DFT results

Crystal & Space group & System & Theory & Result \\
\hline
Ca2MgSi2O7 & P-42_1m & hole transport & HSE06+SOC & Seebeck coefficient α for a doping density of 1e+18/cm³ at 900 K 856 μV/K; Seebeck coefficient α for a doping density of 1e+19/cm³ at 900 K 657 μV/K; Seebeck coefficient α for a doping density of 1e+20/cm³ at 900 K 459 μV/K; Seebeck coefficient α for a doping density of 1e+21/cm³ at 900 K 260 μV/K \\
AgInTeSe & Cc & electrons & HSE06+SOC & Seebeck coefficient α for a doping density of 1e+18/cm³ at 900 K -340 μV/K; Seebeck coefficient α for a doping density of 1e+19/cm³ at 900 K -166 μV/K \\